Compound	Space group	Functional	Energy width ΔE of the hyperbolic window [eV]	Mean imaginary part of the interband dielectric function from 800 to 2500 nm
Ba2Au4AlSi3	P-4m2	r2SCAN	0.00	24
MgGa2	P6/mmm, hexagonal	r2SCAN	0.00	52
Sc3RhO	Cmcm, orthorhombic	r2SCAN	0.00	30
Sr6Au5Sb	Immm, orthorhombic	r2SCAN	0.00	21